Calculated properties

crystal, symmetry, theory, result
triclinic Ba15MnP48, P1, r2SCAN+rVV10, G-modulus 25 GPa; modulus of elasticity 64 GPa
monoclinic Nb2V4Mo3, C2/m, DFT-r2SCAN, DOS(EF) 1.00 per eV per atom